Simulation summary

triclinic Ga3Sr8 [P-1] | DFT (r2SCAN) | energy above hull (E_hull): 34 meV/atom | cohesive energy: 2.33 eV per atom | density of states at the Fermi level: 0.20 per eV per atom | unrenormalized Sommerfeld coefficient γ0: 5.1 mJ/(mol K²) | density ρ: 3.63 g/cm³
orthorhombic InCu5 [Cmmm] | DFT (r2SCAN) | energy above hull (E_hull): 41 meV/atom | cohesive energy: 3.62 eV per atom | density of states at the Fermi level: 0.30 per eV per atom | unrenormalized Sommerfeld coefficient γ0: 4.32 mJ/(mol K²) | density ρ: 9.18 g/cm³